Calculated properties

Task: estimate the r2SCAN+D4 result for LiOCN (R3m, no. 160).
Answer: principal component of the electric field gradient at the nitrogen nucleus -0.57 10²¹ V/m², asymmetry parameter of the electric field gradient at the nitrogen site 0.00 and highest ¹⁴N NQR frequency 0.210 MHz